IrIn3(111) slab (P42/mnm), half a layer of In termination above In / r2SCAN / work function: 4.11 eV
YRh2Si2 (I4/mmm), (101) surface, ending in half a plane of Y over Rh / r2SCAN / work function: 3.51 eV